Crystal  Space group  Method  Result
NaBi(BO3)2  Pa-3  DFT (r2SCAN)  volume of the conventional unit cell 458.4 Å³; number of atoms in the cell 40
LaAgZnAl2  I-4m2, No. 119  SOGGA  volume of the conventional unit cell (10 atoms) 201.0 Å³